When YGaAl2N4 (Cm) is calculated with LDA, the conventional cell volume (Z = 2) is 195.3 Å³.
We ran r²SCAN on V3CoB2 (Amm2) and found that its volume of the unit cell is 120.8 Å³, its number of atoms in the cell is 12 and its volume per atom is 10.07 Å³.
When TiGeO4 (Cmmm) is calculated with MACE-MPA-0 (machine-learned potential), the unit cell volume (12 atoms) is 122.5 Å³.
We ran r²SCAN on Ru3ZnSi2 (P-3m1) and found that its volume of the conventional unit cell (6 atoms) is 75.54 Å³.
When nickel oxide (Fm-3m) is calculated with GGA-PBEsol (remark: doubtful), the unit-cell volume is 68.77 Å³ and the number of formula units Z is 4.
When LuThFe4 (F-43m) is calculated with r²SCAN, the unit cell volume (Z = 4) is 394.8 Å³.
We ran HISS on Zr4RuCu (Cmmm) and found that its unit-cell volume (Z = 2) is 230.1 Å³.
When C7H15ClN2O (P21) is calculated with r2SCAN+rVV10, the volume of the conventional unit cell is 467.0 Å³ and the number of formula units Z is 2.
When WZrS2Se2 (P3m1) is calculated with rev-vdW-DF2, the volume of the unit cell (6 atoms) is 128.6 Å³.
When In2B2P3Sb (Amm2) is calculated with GGA-PBEsol, the cell volume V (16 atoms) is 305.1 Å³.
We ran r²SCAN on LiCuIn2Te3Se (Cm) and found that its unit cell volume is 479.1 Å³ and its number of formula units Z is 2.
When LaYNi4Ga2 (P-6m2) is calculated with WC, the unit-cell volume (Z = 1) is 134.9 Å³ and the volume per atom is 16.86 Å³.